Simulation summary

SrAu$_{2}$Bi$_{4}$ (space group Cmmm) by r2SCAN+rVV10 => ΔE$_{hull}$ 84 meV atom⁻¹, cohesive energy (E$_{coh}$) 3.10 eV atom⁻¹, electronic DOS g(E$_{F}$) 0.37 per eV per atom, bare linear specific-heat coefficient γ$_{b}$ 6.16 mJ/(mol K²), density 10.81 g/cc, heat of formation with spin-orbit effects included -0.277 eV atom⁻¹
TbRhSn (space group P$\bar{6}$2m) by DFT (r2SCAN) (remark: 4f levels left out) => ΔE$_{hull}$ 0.0 meV atom⁻¹, electronic DOS g(E$_{F}$) 0.67 per eV per atom, bare linear specific-heat coefficient γ$_{b}$ 4.74 mJ/(mol K²), density 10.04 g/cc, heat of formation with spin-orbit effects included -0.968 eV atom⁻¹
NdCo₁₂B₆ (space group No. 166) by DFT (r2SCAN) => ΔE$_{hull}$ 0.0 meV atom⁻¹, electronic DOS g(E$_{F}$) 0.55 per eV per atom, bare linear specific-heat coefficient γ$_{b}$ 24.7 mJ/(mol K²), density 8.10 g/cc, total magnetic moment μ$_{tot}$ excluding 4f electrons 9.6 μB per formula unit
Ag$_{2}$PdBr$_{5}$ (space group Cmcm) by r2SCAN+rVV10 => ΔE$_{hull}$ 30 meV atom⁻¹, cohesive energy (E$_{coh}$) 2.64 eV atom⁻¹, electronic DOS g(E$_{F}$) 0.24 per eV per atom, bare linear specific-heat coefficient γ$_{b}$ 4.48 mJ/(mol K²), density 5.51 g/cc
Pt$_{3}$Se$_{4}$ (space group Fd$\bar{3}$m) by DFT (r2SCAN) => ΔE$_{hull}$ 86 meV atom⁻¹, cohesive energy (E$_{coh}$) 4.21 eV atom⁻¹, electronic DOS g(E$_{F}$) 0.27 per eV per atom, bare linear specific-heat coefficient γ$_{b}$ 4.48 mJ/(mol K²), density 10.27 g/cc, heat of formation with spin-orbit effects included -0.317 eV atom⁻¹
MgZnMn$_{4}$S$_{8}$ (space group I$\bar{4}$m2) by DFT (r2SCAN) => ΔE$_{hull}$ 54 meV atom⁻¹, cohesive energy (E$_{coh}$) 3.82 eV atom⁻¹, electronic DOS g(E$_{F}$) 0.28 per eV per atom, bare linear specific-heat coefficient γ$_{b}$ 9.1 mJ/(mol K²), density 3.57 g/cc
MgHfZrPd (space group P4mm) by DFT (r2SCAN) => ΔE$_{hull}$ 0.0 meV atom⁻¹, cohesive energy (E$_{coh}$) 4.87 eV atom⁻¹, electronic DOS g(E$_{F}$) 0.52 per eV per atom, bare linear specific-heat coefficient γ$_{b}$ 4.88 mJ/(mol K²), density 8.34 g/cc, heat of formation with spin-orbit effects included -0.407 eV atom⁻¹
Sr$_{2}$Ag$_{3}$Zn$_{4}$Ga (space group P$\bar{4}$m2) by DFT (r2SCAN) => ΔE$_{hull}$ 53 meV atom⁻¹, cohesive energy (E$_{coh}$) 2.33 eV atom⁻¹, electronic DOS g(E$_{F}$) 0.46 per eV per atom, bare linear specific-heat coefficient γ$_{b}$ 10.9 mJ/(mol K²), density 6.44 g/cc
Ni$_{15}$GaGe$_{4}$ (space group P4/mmm) by DFT (r2SCAN) => ΔE$_{hull}$ 0.0 meV atom⁻¹, cohesive energy (E$_{coh}$) 4.66 eV atom⁻¹, electronic DOS g(E$_{F}$) 0.53 per eV per atom, bare linear specific-heat coefficient γ$_{b}$ 24.8 mJ/(mol K²), density 9.33 g/cc
Ca2Rh2Cd (space group Immm) by DFT (r2SCAN) => ΔE$_{hull}$ 0.0 meV atom⁻¹, cohesive energy (E$_{coh}$) 3.65 eV atom⁻¹, electronic DOS g(E$_{F}$) 0.57 per eV per atom, bare linear specific-heat coefficient γ$_{b}$ 6.70 mJ/(mol K²), density 6.14 g/cc
LaMnZn$_{11}$ (space group C2/m) by DFT (r2SCAN) => ΔE$_{hull}$ 45 meV atom⁻¹, cohesive energy (E$_{coh}$) 2.00 eV atom⁻¹, electronic DOS g(E$_{F}$) 0.24 per eV per atom, bare linear specific-heat coefficient γ$_{b}$ 7.3 mJ/(mol K²), density 7.34 g/cc
La$_{2}$Co$_{5}$Si$_{4}$ (space group Fmmm) by DFT (r2SCAN) => ΔE$_{hull}$ 63 meV atom⁻¹, cohesive energy (E$_{coh}$) 5.09 eV atom⁻¹, electronic DOS g(E$_{F}$) 0.48 per eV per atom, bare linear specific-heat coefficient γ$_{b}$ 12.5 mJ/(mol K²), density 6.60 g/cc
Mg$_{8}$IrGe$_{2}$ (space group C2/m) by DFT (r2SCAN) => ΔE$_{hull}$ 82 meV atom⁻¹, cohesive energy (E$_{coh}$) 2.84 eV atom⁻¹, electronic DOS g(E$_{F}$) 0.21 per eV per atom, bare linear specific-heat coefficient γ$_{b}$ 5.4 mJ/(mol K²), density 4.15 g/cc, heat of formation with spin-orbit effects included -0.239 eV atom⁻¹
TiFeRuIr (space group F-43m) by DFT (r2SCAN) => ΔE$_{hull}$ 4 meV atom⁻¹, cohesive energy (E$_{coh}$) 6.24 eV atom⁻¹, electronic DOS g(E$_{F}$) 0.22 per eV per atom, bare linear specific-heat coefficient γ$_{b}$ 2.08 mJ/(mol K²), density 11.78 g/cc, heat of formation with spin-orbit effects included -0.548 eV atom⁻¹
Ca$_{5}$Bi (space group Cmmm) by DFT (r2SCAN) => ΔE$_{hull}$ 114 meV atom⁻¹, cohesive energy (E$_{coh}$) 2.47 eV atom⁻¹, electronic DOS g(E$_{F}$) 0.64 per eV per atom, bare linear specific-heat coefficient γ$_{b}$ 9.00 mJ/(mol K²), density 3.14 g/cc, heat of formation with spin-orbit effects included -0.336 eV atom⁻¹
AgAuBi (space group P4/nmm) by DFT (r2SCAN) => ΔE$_{hull}$ 65 meV atom⁻¹, cohesive energy (E$_{coh}$) 2.85 eV atom⁻¹, electronic DOS g(E$_{F}$) 0.39 per eV per atom, bare linear specific-heat coefficient γ$_{b}$ 2.73 mJ/(mol K²), density 12.85 g/cc, heat of formation with spin-orbit effects included 0.053 eV atom⁻¹